{"compound": "LiSbTe2", "space_group": "R-3m", "method": "r2SCAN+rVV10", "mass density [g cm⁻³]": 5.65, "E_compound − E_competing phases [meV/atom]": 22, "cohesive energy of the solid [eV per atom]": 2.84}
{"compound": "HgYTlF6", "space_group": "P312", "method": "hybrid DFT (HSE06)", "theoretical E_gap [eV]": 4.3}
{"compound": "V2PdBaO8", "space_group": "P-3", "system": "T/K = 300", "method": "DFT (r2SCAN)", "intragrain lattice thermal conductivity along a for a grain size of 100 nm [W/m-K]": 2.3, "lattice contribution to the thermal conductivity along b within one grain of size 100 nm [W/m-K]": 2.3, "κL along c in a single 100 nm grain [W/m-K]": 1.6}
{"compound": "Al5NiPd4(110) surface", "space_group": "P4/mmm", "system": "slab thickness = 8.5 Å", "method": "r2SCAN+rVV10", "surface energy per unit area [J/m2]": 1.6}
{"compound": "Mg2RhGa3", "space_group": "C2/c", "method": "DFT (r2SCAN)", "PDOS(EF) of rhodium 4d orbitals per eV per atom of Rh": 0.21, "PDOS(EF) of gallium 4s orbitals per eV per atom of Ga": 0.048, "PDOS(EF) of gallium 4p orbitals per eV per atom of Ga": 0.25}
{"compound": "Zn8Hf", "space_group": "I4/mmm", "method": "DFT (r2SCAN)", "formation enthalpy [eV per atom]": -0.1}
{"compound": "SnPd2Ca", "space_group": "P4/mmm", "method": "PET-OMat-S (machine-learned potential)", "isotropic shear modulus μ (Hill approximation) [GPa]": 25.09, "Hill-averaged Young's modulus [GPa]": 68.25, "C11 [GPa]": 127.3, "C12 [GPa]": 64.74, "C13 [GPa]": 55.81, "C33 [GPa]": 125.8}
{"compound": "ordered In0.25Al0.75Sb", "space_group": "P3m1", "system": "+3% equibiaxial strain in (11-20), other strain components zero", "method": "DFT (PBEsol)", "frequency of the lowest Γ-point optical mode (negative values denote imaginary frequencies) [cm-1]": 33.58}